Computed values

r²SCAN predicts that TaMoSi2 (space group R-3m, rhombohedral) has a unit cell volume (hexagonal axes) of 194.4 Å³ and a number of formula units Z of 3.

r²SCAN gives OsP3 (space group Pnma) a cell volume of 252.8 Å³ and a number of formula units Z of 4.

r²SCAN gives SrLa2ZnO5 (space group Pbcm) a unit-cell volume of 515.2 Å³ and a number of atoms in the cell of 36.

r²SCAN gives GeF3 (space group Fm-3m) a volume of the conventional unit cell of 522.2 Å³, a number of atoms in the cell of 32 and a volume per atom of 16.32 Å³.

r2SCAN+rVV10 predicts that Pb2ScNbO6 (space group Pmm2) has a unit cell volume of 137.4 Å³ and a number of formula units Z of 1.

PET-MAD-S 1.6 (machine-learned potential) predicts that AlGaAs2 (space group F-43m, cubic) has a unit cell volume of 1464 Å³ and a number of formula units Z of 16.

r²SCAN gives LiGeBiS3 (space group P3m1, trigonal) a unit cell volume (Z = 1) of 127.9 Å³.

r²SCAN gives BiCoMg14 (space group P-6m2, hexagonal) a unit-cell volume (16 atoms) of 350.2 Å³.

r²SCAN gives PtCa (space group Cmcm, orthorhombic) a unit cell volume of 182.4 Å³ and a number of formula units Z of 4.

GGA-PBEsol predicts that InGaAl2SbAs3 (space group Pm) has a cell volume V of 205.2 Å³ and a number of atoms in the cell of 8.

GGA-PBEsol predicts that In2Pd (space group I4/mcm, tetragonal) has a conventional cell volume (Z = 4) of 240.2 Å³.

MACE-MPA-0 (machine-learned potential) predicts that NbTiSr2O6 (space group P4/mmm, tetragonal) has a volume of the conventional unit cell of 129.9 Å³ and a number of formula units Z of 1.

r2SCAN+U predicts that La3YCr4O16 (space group P-4m2) has a unit-cell volume (Z = 1) of 348.5 Å³.

r2SCAN+rVV10 gives RbNaPb2Se3 (space group P1) a unit cell volume (Z = 2) of 437.6 Å³.

PBE+D3(BJ) predicts that ordered Ga0.625Al0.375Se (space group P3m1, trigonal) has a unit cell volume (16 atoms) of 391.2 Å³.

vdW-DF2 predicts that MoNb5 (space group P4/mmm, tetragonal) has a cell volume V (6 atoms) of 112.6 Å³ and a volume per atom of 18.77 Å³.

LDA predicts that 2H-tungsten diselenide has a volume of the conventional unit cell (6 atoms) of 117.0 Å³.

r²SCAN predicts that Y4S3 (space group Cmmm) has a cell volume V (Z = 2) of 327.3 Å³ and a volume per atom of 23.38 Å³.

GGA-PBEsol gives TiVSi2 (space group Immm) a volume of the unit cell of 107.2 Å³ and a number of formula units Z of 2.

GGA-PBEsol predicts that SiS2 (silicon disulfide) (space group P6222, hexagonal) has a volume of the unit cell of 234.4 Å³ and a number of formula units Z of 3.

r²SCAN gives InZn2Pt4Hf (space group P4/mmm, tetragonal) a volume of the conventional unit cell (8 atoms) of 129.0 Å³.

r2SCAN+rVV10 gives Ba2GeTe4 (space group P21/m, monoclinic) a cell volume (Z = 2) of 530.3 Å³.

GGA-PBE gives V3O2N2H (space group P-6m2, hexagonal) a conventional cell volume of 66.72 Å³ and a number of formula units Z of 1.

r²SCAN predicts that Ga2In5P5As2 (space group R3m, rhombohedral) has a cell volume V (hexagonal axes, Z = 3) of 1046 Å³.

optB88-vdW predicts that SnAlCu6 (space group Pmm2, orthorhombic) has a unit-cell volume of 108.3 Å³ and a number of atoms in the cell of 8.

SevenNet-0 (machine-learned potential) gives SrMgF4 (strontium magnesium fluoride) (space group Cmc21, orthorhombic) a conventional cell volume of 334.3 Å³ and a number of atoms in the cell of 24.

GGA-PBEsol gives La2MgSiO6 (space group R-3, rhombohedral) a unit cell volume (hexagonal axes) of 328.3 Å³ and a number of formula units Z of 3.

GGA-PBEsol gives YB6 (space group Pm-3m) a volume of the conventional unit cell (Z = 1) of 67.70 Å³.

GGA-PBE gives rock-salt barium selenide a conventional cell volume of 295.1 Å³, a number of formula units Z of 4 and a volume per atom of 36.89 Å³.

r²SCAN gives Al3RhWTi (space group Amm2, orthorhombic) a volume of the conventional unit cell (12 atoms) of 177.9 Å³ and a volume per atom of 14.83 Å³.

GGA-PBEsol predicts that Si2CSn (space group Fmm2, orthorhombic) has a unit cell volume of 296.5 Å³ and a number of atoms in the cell of 16.

r²SCAN predicts that DyPdPb (space group P-62m) has a cell volume (9 atoms) of 202.0 Å³ and a volume per atom of 22.44 Å³.